First-principles data

Within r2SCAN, Y2ScMg8 in C2/m is found to have a reflectivity at 450 nm of 63 %, a reflectivity at 550 nm of 62 %, a reflectivity at 633 nm of 64 % and a reflectivity at 650 nm of 65 %.

Within DD-RSH-CAM with spin-orbit coupling, AlGaBeO4 in Pnma is found to have a calculated E_g^dir − E_g (DD-RSH-CAM) of 0.00 eV.

Pt4Co3Nb2 in C2/m was studied in r2SCAN, where its 46 component of the elastic stiffness tensor in Voigt notation equals 21.5 GPa.

K2Rb2OCl2 in I4/mmm was studied in r²SCAN+rVV10, where its formation energy from the elements equals -1.80 eV/atom.

SrGe5 in Imma was studied in r2SCAN, where its avg. Im ε_inter for λ from 800 to 2500 nm equals 25.

CdSrBaAs2 in Cmc2_1 (-1% biaxial strain in the (001) plane) was studied in HSE06, where its maximum distance from Sr to its first-shell neighbors equals 3.626 angstrom and its ε_zz (z normal to the (001) plane) equals 1.037 %.

Within r²SCAN+U, CeCa2NaO4 in I4/mmm is found to have a total magnetic moment per atom of 0.00 μB/atom.

the (0001) Ho5Sb3 surface in P6_3/mcm (top layer half a plane of Ho, then Ho3Sb3) was studied in r²SCAN+rVV10, where its azimuthally averaged tensile surface stress equals 1.1 N/m.

ZnPt12Sb3 in P4/mmm was studied in r2SCAN, where its Im ε_inter at ħω = 3 eV equals 22 and its Im ε_inter at ħω = 5 eV equals 7.6.

Within r²SCAN+rVV10, Rb2CeYS4 in P2/m is found to have an electron DOS mass m_de of 0.79 m₀, an effective density of states in the conduction band at 300 K of 1.8e+19 per cm³, an energy separation to the next conduction band of the same spin of 0.01 eV, a spin splitting between the conduction band edges of 0.07 eV, a valence-band density-of-states effective mass of 14 m₀ and an effective density of states in the valence band at 300 K of 1.3e+21 per cm³.

Sn2WV in P-3m1 was studied in r2SCAN, where its mass per unit volume equals 8.14 g/cc, its energy above the lowest-energy combination of other phases equals 87 meV atom⁻¹, its cohesive energy equals 4.78 eV/atom and its electronic density of states at the Fermi level N(E_F) equals 0.44 per eV per atom.

Sn2SbTe2 in R3m was studied in r2SCAN, where its volume per atom equals 32.9 Å³/atom.

Ir5Sc2Sb in Pbam was studied in r2SCAN, where its occupation n_3d per Sc atom equals 1.9, its centre of gravity of the occupied Sc 3d states with respect to the Fermi energy equals -2.94 eV, its occupation n_5d per Ir atom equals 8.0, its centre of gravity of the occupied Ir 5d states with respect to the Fermi energy equals -2.93 eV, its occupation n_5s per Sb atom equals 1.5 and its centre of gravity of the occupied Sb 5s states with respect to the Fermi energy equals -11.07 eV.

Cr3NbV2N6 in P3m1 was studied in HSE06 (remark: doubtful), where its maximum site-projected spin moment equals 2.742 Bohr magnetons.

Within LDA, rhombohedral Bi2Se3 in R-3m (+2.4% uniaxial strain along [11-20], other dimensions held) is found to have a softest optical mode frequency at q = 0 (negative if unstable) of 42.91 cm⁻¹.

Within r2SCAN, Ba7PdB6O18 in R-3 (at 300 K) is found to have a cubic anharmonicity of the forces at classical thermal amplitudes as a percentage of the harmonic term of 14, a percentage contribution of four-phonon processes to the scattering of heat-carrying phonons of 10 and a percent of lattice heat conduction due to interband phonon tunneling of 22.